tellurobismuthite (bismuth telluride) / vdW-DF3-opt2 / cell volume V (hexagonal axes, 15 atoms): 524.0 Å³ / volume per atom: 34.93 Å³
Sr3Pt2 [R-3] / r²SCAN+rVV10 / volume of the unit cell (hexagonal axes, 45 atoms): 1311 Å³
Zr4CoNi [I422] / HSE06 hybrid DFT / conventional cell volume (Z = 2): 218.4 Å³
RhGe2 [Cmce] / r2SCAN meta-GGA / conventional cell volume (Z = 8): 389.8 Å³
Na5TcO4F2 [Amm2] / r2SCAN meta-GGA / unit cell volume: 338.2 Å³ / number of atoms in the cell: 24
In2Ga7BN10 [P1] / r2SCAN meta-GGA / cell volume V: 229.8 Å³ / number of atoms in the cell: 20 / volume per atom: 11.49 Å³
CoIBr [I2_12_12_1] / r²SCANh / unit-cell volume (12 atoms): 418.1 Å³ / volume per atom: 34.84 Å³
TaNb2C2 [R-3m] / vdW-DF-cx / volume of the conventional unit cell (hexagonal axes, Z = 3): 190.8 Å³ / volume per atom: 12.72 Å³
Sc2HfRu3Si3 [Amm2] / r2SCAN meta-GGA / cell volume (18 atoms): 277.4 Å³
Pb2HgSSe2 [Imm2] / HSE06 hybrid DFT / unit cell volume: 317.6 Å³ / number of atoms in the cell: 12
CsRbCN2 [P-3m1] / r2SCAN meta-GGA / conventional cell volume (10 atoms): 277.7 Å³
BiAsO4 (bismuth arsenate) [C2/c] / r2SCAN meta-GGA / unit cell volume: 273.1 Å³ / number of atoms in the cell: 24 / volume per atom: 11.38 Å³